Crystal  Space group  Case  Functional  Result
L12 Fe3Ge  -  +2% uniaxial deformation along [001]  DFT (LDA)  orbital magnetic moment of the most magnetic element 0.078 Bohr magnetons; total energy per atom referenced to zero strain 1.032 meV atom⁻¹; axial stress under uniaxial loading (tensile positive) 2.136 GPa
MnPdNiGa  I-4m2, No. 119  (001)-plane biaxial strain: +2%, cell clamped out of plane  DFT (PBEsol)  orbital magnetic moment of the most magnetic element 0.025 Bohr magnetons; total energy per atom referenced to zero strain 11.08 meV atom⁻¹; average of the two in-plane principal stresses (tension taken as positive) 6.517 GPa